Calculated properties

r2SCAN+rVV10 predicts that (N2H5)2(C6O4Cl2) [P21/c, #14] has a main component Vzz of the EFG tensor at Cl of 34.0 ×10²¹ V/m², a Cl quadrupolar asymmetry parameter ηQ of 0.08, a Cl quadrupolar coupling constant CQ (absolute value) of 67.1 MHz and a Cl NQR frequency ν_NQR (highest line) of 33.6 MHz.

r2SCAN+rVV10 gives Rb2SrUTe4 [P2/m] a main component Vzz of the EFG tensor at Sr of 1.44 ×10²¹ V/m², a Sr quadrupolar asymmetry parameter ηQ of 0.86, a Sr quadrupolar coupling constant CQ (absolute value) of 10.6 MHz and a Sr NQR frequency ν_NQR (highest line) of 1.66 MHz.

r2SCAN gives ScMg4Ag [P4/mmm] a main component Vzz of the EFG tensor at Sc of 1.51 ×10²¹ V/m², a Sc quadrupolar asymmetry parameter ηQ of 0.00, a Sc quadrupolar coupling constant CQ (absolute value) of 8.05 MHz, a Sc NQR frequency ν_NQR (highest line) of 1.72 MHz, a main component Vzz of the EFG tensor at Ag of -0.70 ×10²¹ V/m² and an Ag quadrupolar asymmetry parameter ηQ of 0.00.

r2SCAN predicts that B1 Pt3 Y1 [P21/m, #11] has a main component Vzz of the EFG tensor at Y of -3.36 ×10²¹ V/m², an Y quadrupolar asymmetry parameter ηQ of 0.34, a main component Vzz of the EFG tensor at B of -0.69 ×10²¹ V/m², a B quadrupolar asymmetry parameter ηQ of 0.25, a B quadrupolar coupling constant CQ (absolute value) of 0.679 MHz and a B NQR frequency ν_NQR (highest line) of 0.343 MHz.

r2SCAN predicts that Ga4 Mg8 Sr1 [I4/mmm, #139] has a main component Vzz of the EFG tensor at Sr of -2.21 ×10²¹ V/m², a Sr quadrupolar asymmetry parameter ηQ of 0.00, a Sr quadrupolar coupling constant CQ (absolute value) of 16.3 MHz, a Sr NQR frequency ν_NQR (highest line) of 2.72 MHz, a main component Vzz of the EFG tensor at Ga of 3.76 ×10²¹ V/m² and a Ga quadrupolar asymmetry parameter ηQ of 0.56.

r2SCAN predicts that KBe2F5 [C2] has a main component Vzz of the EFG tensor at K of 2.32 ×10²¹ V/m², a K quadrupolar asymmetry parameter ηQ of 0.05, a K quadrupolar coupling constant CQ (absolute value) of 3.38 MHz, a K NQR frequency ν_NQR (highest line) of 1.69 MHz, a main component Vzz of the EFG tensor at Be of -0.37 ×10²¹ V/m² and a Be quadrupolar asymmetry parameter ηQ of 0.12.

r2SCAN predicts that ScCoAs [P-62m] has a main component Vzz of the EFG tensor at Sc of 0.41 ×10²¹ V/m², a Sc quadrupolar asymmetry parameter ηQ of 0.23, a Sc quadrupolar coupling constant CQ (absolute value) of 2.17 MHz, a Sc NQR frequency ν_NQR (highest line) of 0.463 MHz, a main component Vzz of the EFG tensor at Co of -0.16 ×10²¹ V/m² and a Co quadrupolar asymmetry parameter ηQ of 0.12.

r2SCAN+U predicts that F6 Sn2 V1 [P-3m1, #164] has a main component Vzz of the EFG tensor at F of 10.2 ×10²¹ V/m² and a F quadrupolar asymmetry parameter ηQ of 0.25.